Simulation summary

DFT-r2SCAN predicts that MgGa<sub>2</sub>C<sub>2</sub> [P3] has a unit cell volume of 1110 Å³, a number of formula units Z of 15 and a volume per atom of 14.80 Å³. GFN1-xTB (tight binding) predicts that B<sub>2</sub>NP [P-4m2] has a unit cell volume of 35.47 Å³ and a number of atoms in the cell of 4. DFT-r2SCAN gives Ru [Im-3m] a unit cell volume of 27.86 Å³ and a number of atoms in the cell of 2. DFT-r2SCAN predicts that TaNbB<sub>3</sub> [Amm2] has a unit cell volume of 200.5 Å³ and a number of atoms in the cell of 20. DFT-r2SCAN predicts that ZrNi<sub>2</sub> [I4/mmm] has a unit cell volume of 85.16 Å³ and a number of atoms in the cell of 6. DFT-PBEsol gives Pd<sub>6</sub>Cu<sub>2</sub>AgZn<sub>3</sub> [P-1] a unit cell volume (12 atoms) of 167.4 Å³. DFT-r2SCAN gives SrTaF7 [P21/m] a unit cell volume (18 atoms) of 235.7 Å³. DFT-PBEsol gives HgMg<sub>4</sub>Se<sub>2</sub>Te<sub>3</sub> [R3m] a unit cell volume (hexagonal axes) of 921.8 Å³ and a number of formula units Z of 3. RPBE gives rocksalt ScP a unit cell volume of 154.2 Å³ and a number of formula units Z of 4. PET-MAD-S 1.6 (machine-learned potential) gives Zr<sub>4</sub>V<sub>4</sub>SnGe<sub>3</sub> [I4mm] a unit cell volume of 424.4 Å³, a number of atoms in the cell of 24 and a volume per atom of 17.68 Å³. DFT-r2SCAN predicts that Si<sub>3</sub>C<sub>2</sub>Ge [P3m1] has a unit cell volume of 78.60 Å³, a number of atoms in the cell of 6 and a volume per atom of 13.10 Å³. DFT-r2SCAN predicts that NaTa<sub>7</sub>Nb<sub>2</sub>C<sub>9</sub> [P2/m] has a unit cell volume (19 atoms) of 225.2 Å³ and a volume per atom of 11.85 Å³. DFT-r2SCAN gives Zr<sub>2</sub>GeSi<sub>2</sub> [C2/c] a unit cell volume of 346.9 Å³ and a number of atoms in the cell of 20. DFT-PBEsol gives FeCo<sub>2</sub>Ni<sub>3</sub>Pd<sub>2</sub> [Pm] a unit cell volume of 93.61 Å³ and a number of atoms in the cell of 8. DFT-PBEsol predicts that Lu<sub>2</sub>Si<sub>2</sub>O<sub>7</sub> [Fd-3m] has a unit cell volume of 862.5 Å³ and a number of formula units Z of 8. r2SCAN+rVV10 predicts that Sc<sub>2</sub>MnAlBi [P2<sub>1</sub>/m] has a unit cell volume of 220.9 Å³ and a number of atoms in the cell of 10. SevenNet-l3i5 (machine-learned potential) gives full-Heusler TiCo<sub>2</sub>Sn a unit cell volume (16 atoms) of 226.0 Å³. DFT-PBEsol gives MgMnSc<sub>4</sub>Se<sub>8</sub> [F-43m] a unit cell volume (56 atoms) of 1340 Å³ and a volume per atom of 23.93 Å³. SevenNet-l3i5 (machine-learned potential) gives Hf3ZrO8 [P-42m] a unit cell volume (12 atoms) of 136.6 Å³. r2SCAN+rVV10 gives C<sub>5</sub>H<sub>8</sub>O<sub>7</sub>P<sub>2</sub>S<sub>2</sub> [C2/c] a unit cell volume of 995.5 Å³ and a number of formula units Z of 4. BEEF-vdW gives MgHg<sub>2</sub>ZnTe<sub>2</sub>S<sub>2</sub> [Fmm2] a unit cell volume of 948.0 Å³ and a number of formula units Z of 4. r2SCAN+rVV10 gives Na2Ta3Cl9 [C2/m] a unit cell volume of 1268 Å³ and a number of atoms in the cell of 56. r2SCAN+rVV10 predicts that NiPtS<sub>2</sub> [P4/mbm] has a unit cell volume (Z = 2) of 128.8 Å³. WC gives SrSiVBiO<sub>8</sub> [P3] a unit cell volume (Z = 1) of 159.2 Å³. SevenNet-l3i5 (machine-learned potential) predicts that Pb<sub>3</sub>Ge<sub>5</sub> [C222] has a unit cell volume of 397.1 Å³ and a number of atoms in the cell of 16. r2SCAN+U gives CoSbO<sub>4</sub> [P2/c] a unit cell volume of 120.1 Å³, a number of atoms in the cell of 12 and a volume per atom of 10.01 Å³. DFT-HSE06 gives ZrTi3C4 [Pm-3m] a unit cell volume of 86.22 Å³ and a number of atoms in the cell of 8. DFT-HSE06 gives Li<sub>2</sub>ZnGeO<sub>4</sub> [Pmn2<sub>1</sub>] a unit cell volume of 172.3 Å³ and a number of formula units Z of 2. r2SCAN+U gives Cr<sub>2</sub>GeTeO<sub>8</sub> [Cmmm] a unit cell volume of 244.1 Å³, a number of atoms in the cell of 24 and a volume per atom of 10.17 Å³. DFT-HSE06 gives Bi4MoSi5O18 [Pm] a unit cell volume (Z = 1) of 404.9 Å³. OFR2 predicts that Cr<sub>3</sub>Fe [Pm-3n] (remark: doubtful) has a unit cell volume (8 atoms) of 86.43 Å³. DFT-PBEsol predicts that MoInO<sub>4</sub> [C2/c] has a unit cell volume of 277.6 Å³, a number of formula units Z of 4 and a volume per atom of 11.57 Å³.